{"compound": "MnHfCl₆", "space_group": "#148", "method": "HSE06", "volume of the conventional unit cell (hexagonal axes) [Å³]": 608.1, "number of formula units Z": 3, "volume per atom [Å³]": 25.34}